Calculated properties

Within DFT-PBEsol, orthorhombic ZrHf2Ca3O9 [Cmmm, orthorhombic] is found to have a cell volume V (30 atoms) of 409.3 Å³.

Within MACE-MPA-0 (machine-learned potential), tetragonal NbTaO5 [I4mm, tetragonal] is found to have a volume of the conventional unit cell (Z = 2) of 271.7 Å³ and a volume per atom of 19.40 Å³.

trigonal ZnMgSe2 [P3m1, trigonal] was studied in LDA+SOC, where its cell volume (4 atoms) equals 94.10 Å³.

tetragonal Cu6IrNi [P4/mmm, tetragonal] was studied in SOGGA, where its unit cell volume (Z = 1) equals 92.08 Å³ and its volume per atom equals 11.51 Å³.

CsCl-type cesium iodide was studied in PET-OMAD-S (machine-learned potential), where its unit-cell volume (Z = 1) equals 91.25 Å³ and its volume per atom equals 45.62 Å³.

Within r2SCAN+U, rhombohedral Mn4PbO5 [R-3m, rhombohedral] is found to have a cell volume (hexagonal axes, 30 atoms) of 363.0 Å³.

Within DFT (LDA), tetragonal WGeSi [I4mm, tetragonal] is found to have a unit cell volume (Z = 2) of 84.01 Å³ and a volume per atom of 14.00 Å³.

L21 AlRu2Nb was studied in PET-OMat-S (machine-learned potential), where its unit-cell volume (16 atoms) equals 238.0 Å³.

orthorhombic sodium hydroxide was studied in DFT-PBEsol, where its conventional cell volume (12 atoms) equals 124.8 Å³ and its volume per atom equals 10.40 Å³.

Within Stillinger-Weber (force field), ZnCdSSe [I212121] is found to have a unit-cell volume of 379.1 Å³ and a number of atoms in the cell of 16.

cubic PdSr2 [Fm-3m, cubic] was studied in DFT-r2SCAN, where its unit cell volume equals 415.7 Å³ and its number of formula units Z equals 4.

Within DFT-PBE, tetragonal AuNaS [P42/ncm, tetragonal] is found to have a cell volume V (Z = 4) of 287.8 Å³.

Within DFT-r2SCAN, Cu2AuGa2 [C2/m] is found to have a cell volume of 301.6 Å³ and a number of atoms in the cell of 20.

Within PET-MAD-S 1.6 (machine-learned potential), orthorhombic HgSrF4 [Cmcm, orthorhombic] is found to have a cell volume V (Z = 4) of 433.8 Å³.

Within PET-MAD-S 1.6+D3(BJ) (machine-learned potential), tetragonal BaCs2H4 [I4/mmm, tetragonal] is found to have a volume of the conventional unit cell (Z = 2) of 417.6 Å³.

triclinic AuAg2Rb3C6N6 [P-1, triclinic] was studied in revPBE, where its conventional cell volume equals 529.9 Å³ and its number of atoms in the cell equals 18.